Calculated properties

Formula; Space group; Case; Functional; Remark; Result
PdMg2; I4/mcm; (100) slab, film 12.6 angstroms in thickness; HISS; doubtful; density of states within about 0.2 eV of the Fermi level 0.393 states/eV per atom
Sc3FeAl3Si2; P-62m; -; r²SCAN+SOC; -; "magnetic anisotropy constant 0.075 MJ/m³; magnetic anisotropy energy 0.070 meV per magnetic atom"